According to derived from r2SCAN and from the RPA on formation and cohesion (on r2SCAN's orbitals), PtIn₆Ga₂O₈ in Fm3̄m has an excess of the RPA's formation energy over the functional's of -0.01 eV per atom.